{"compound": "Mg4CdZnS6", "space_group": "P2/m", "method": "PBEsol", "cell volume V (12 atoms) [Å³]": 210.8}
{"compound": "rhombohedral YGaS2", "space_group": "R-3m", "method": "r2SCAN+rVV10", "cell volume V (hexagonal axes, Z = 3) [Å³]": 282.7}
{"compound": "hexagonal Ag18AuHg3In6", "space_group": "P6_3/m", "method": "r²SCAN", "cell volume V (Z = 2) [Å³]": 1051}
{"compound": "Mo2RuNiSi2", "space_group": "Ima2", "method": "MACE-MPA-0 (machine-learned potential)", "cell volume V (48 atoms) [Å³]": 747.8}